Simulation summary

Zr2V3Ru in #194
functional: DFT-r2SCAN
percent expansion of the a axis for 1% volume expansion: 0.37
Δc/c (%) per 1% ΔV/V: 0.26

Zr3Fe in #12
functional: DFT-r2SCAN
percent expansion of the a axis for 1% volume expansion: 0.35
percent change in lattice parameter b per 1% change in volume: 0.36
Δc/c (%) per 1% ΔV/V: 0.29

rhombohedral Mn5Al8
functional: DFT-r2SCAN
percent expansion of the a axis for 1% volume expansion: 0.33
Δc/c (%) per 1% ΔV/V: 0.35

CaNi3(P2O7)2 in #14
functional: r2SCAN+U
percent expansion of the a axis for 1% volume expansion: 0.39
percent change in lattice parameter b per 1% change in volume: 0.41
Δc/c (%) per 1% ΔV/V: 0.23

L10 NiCu
functional: DFT-r2SCAN
percent expansion of the a axis for 1% volume expansion: 0.34
Δc/c (%) per 1% ΔV/V: 0.32

MnSbSe2Br in Pnma
functional: r2SCAN+rVV10
percent expansion of the a axis for 1% volume expansion: 0.37
percent change in lattice parameter b per 1% change in volume: 0.16
Δc/c (%) per 1% ΔV/V: 0.47

CdBeO2 in #122
functional: DFT-r2SCAN
percent expansion of the a axis for 1% volume expansion: 0.10
Δc/c (%) per 1% ΔV/V: 0.80

Ni2HfSb in #194
functional: DFT-r2SCAN
percent expansion of the a axis for 1% volume expansion: 0.25
Δc/c (%) per 1% ΔV/V: 0.50

YbCu2 in Imma
functional: DFT-r2SCAN
percent expansion of the a axis for 1% volume expansion: 0.24
percent change in lattice parameter b per 1% change in volume: 0.46
Δc/c (%) per 1% ΔV/V: 0.29

MgCrF6 in #148
functional: r2SCAN+U
percent expansion of the a axis for 1% volume expansion: 0.51
Δc/c (%) per 1% ΔV/V: -0.01

MgNb3O8 in #8
functional: DFT-r2SCAN
percent expansion of the a axis for 1% volume expansion: 0.72
percent change in lattice parameter b per 1% change in volume: 0.03
Δc/c (%) per 1% ΔV/V: 0.27

YAl2Si2 in #164
functional: DFT-r2SCAN
percent expansion of the a axis for 1% volume expansion: 0.33
Δc/c (%) per 1% ΔV/V: 0.33

ScTiN2 in #166
functional: DFT-r2SCAN
percent expansion of the a axis for 1% volume expansion: 0.34
Δc/c (%) per 1% ΔV/V: 0.32

brownmillerite-type dicalcium aluminate
functional: DFT-r2SCAN
percent expansion of the a axis for 1% volume expansion: 0.30
percent change in lattice parameter b per 1% change in volume: 0.33
Δc/c (%) per 1% ΔV/V: 0.37

Sc3N2 in #164
functional: DFT-r2SCAN
percent expansion of the a axis for 1% volume expansion: 0.29
Δc/c (%) per 1% ΔV/V: 0.43

copper germanate in #14
functional: DFT-r2SCAN
percent expansion of the a axis for 1% volume expansion: 0.43
percent change in lattice parameter b per 1% change in volume: 0.34
Δc/c (%) per 1% ΔV/V: 0.24

orthorhombic lanthanum orthoferrite in #62
functional: r2SCAN+U
percent expansion of the a axis for 1% volume expansion: 0.42
percent change in lattice parameter b per 1% change in volume: 0.33
Δc/c (%) per 1% ΔV/V: 0.24

Ba3P6O6N8 in #147
functional: DFT-r2SCAN
percent expansion of the a axis for 1% volume expansion: 0.24
Δc/c (%) per 1% ΔV/V: 0.51

SrV4O9 in P4/n
functional: r2SCAN+U
percent expansion of the a axis for 1% volume expansion: 0.02
Δc/c (%) per 1% ΔV/V: 0.95

Ti6Ge5 in #72
functional: DFT-r2SCAN
percent expansion of the a axis for 1% volume expansion: 0.31
percent change in lattice parameter b per 1% change in volume: 0.29
Δc/c (%) per 1% ΔV/V: 0.40

YbCoGe2 in #63
functional: DFT-r2SCAN
percent expansion of the a axis for 1% volume expansion: 0.45
percent change in lattice parameter b per 1% change in volume: 0.20
Δc/c (%) per 1% ΔV/V: 0.35

Cu5Ge in Cmmm
functional: DFT-r2SCAN
percent expansion of the a axis for 1% volume expansion: 0.37
percent change in lattice parameter b per 1% change in volume: 0.26
Δc/c (%) per 1% ΔV/V: 0.37

hR24-WB3 in R-3m
functional: DFT-r2SCAN
percent expansion of the a axis for 1% volume expansion: 0.30
Δc/c (%) per 1% ΔV/V: 0.41

covellite cupric sulfide
functional: DFT-r2SCAN
percent expansion of the a axis for 1% volume expansion: 0.30
Δc/c (%) per 1% ΔV/V: 0.39